Simulation summary

DFT-LDA gives Zr4Ta4SiGe3 in Amm2 a DOS near E_F (about ±0.4 eV) of 0.513 states/eV per atom.